DFT results

crystal, symmetry, method, result, lab value
LuHf2Pt3Sn2Bi, Cmc21, r²SCAN, shear modulus G 44 GPa; modulus of elasticity 116 GPa, -
ScPd2Si2, "I4/mmm, No. 139", r²SCAN, shear modulus G 46.5 GPa; modulus of elasticity 126 GPa; ν 0.36; ρ_calc 6.52 g/cc; hydrostatic bulk modulus 144 GPa; AU 0.22, -
Tl3NbS4, I-43m, r²SCAN+rVV10, shear modulus G 6.8 GPa; modulus of elasticity 18.9 GPa, -
Mn3Cr2O8, C2/m, r²SCAN+U, shear modulus G 87.2 GPa; modulus of elasticity 216 GPa; ν 0.24; ρ_calc 4.85 g/cc; hydrostatic bulk modulus 128 GPa; AU 0.40, -
Fe4Ni, "I4/m, No. 87", r²SCAN, shear modulus G 74.8 GPa; modulus of elasticity 198 GPa; ν 0.32; ρ_calc 8.07 g/cc; hydrostatic bulk modulus 185 GPa; AU 2.3, "Fe0.8Ni0.2 (alloy, ε (hcp), P63/mmc): bulk modulus = 171.8 GPa (high-pressure phase, extrapolated to zero pressure, diamond-anvil XRD)"
BiPtSbO6, P312, r²SCAN+rVV10, shear modulus G 63 GPa; modulus of elasticity 167 GPa, -
MgGeAs2, "Pna21, No. 33", r²SCAN, shear modulus G 29 GPa; modulus of elasticity 74 GPa, -
Zr4O5F, "P-42m, No. 111", r²SCAN, shear modulus G 104 GPa; modulus of elasticity 270 GPa, -
La2Zn5Sn, "Cmcm, No. 63", r²SCAN, shear modulus G 43.2 GPa; modulus of elasticity 108 GPa; ν 0.25; ρ_calc 6.96 g/cc; hydrostatic bulk modulus 70.8 GPa; AU 0.22, -
LaRu2Al5, Immm, r²SCAN, shear modulus G 38.8 GPa; modulus of elasticity 102 GPa; ν 0.32; ρ_calc 5.42 g/cc; hydrostatic bulk modulus 87.9 GPa; AU 0.79, -
SrAgZn2, "R3m, No. 160", r²SCAN, shear modulus G 19.2 GPa; modulus of elasticity 50.4 GPa; ν 0.32; ρ_calc 5.75 g/cc; hydrostatic bulk modulus 44.2 GPa; AU 2.1, -
VMoZn4, "F-43m, No. 216", r²SCAN, shear modulus G 93.7 GPa; modulus of elasticity 226 GPa; ν 0.21; ρ_calc 8.14 g/cc; hydrostatic bulk modulus 129 GPa; AU 0.01, -
Sr3Zn2, "P4/mbm, No. 127", r²SCAN, shear modulus G 8.1 GPa; modulus of elasticity 21.6 GPa; ν 0.34; ρ_calc 3.72 g/cc; hydrostatic bulk modulus 22.3 GPa; AU 6.3, -
barium monoferrite (BaFe2S4), -, r²SCAN, shear modulus G 16.7 GPa; modulus of elasticity 42.3 GPa; ν 0.27; ρ_calc 3.90 g/cc; hydrostatic bulk modulus 30.6 GPa; AU 1.8, -
Rh6PtSn, "C2/m, No. 12", r²SCAN, shear modulus G 104 GPa; modulus of elasticity 273 GPa; ν 0.31; ρ_calc 13.2 g/cc; hydrostatic bulk modulus 240 GPa; AU 0.25, -
YScMgCo, "P4mm, No. 99", r²SCAN, shear modulus G 37.7 GPa; modulus of elasticity 93.0 GPa; ν 0.23; ρ_calc 4.14 g/cc; hydrostatic bulk modulus 57.3 GPa; AU 0.75, -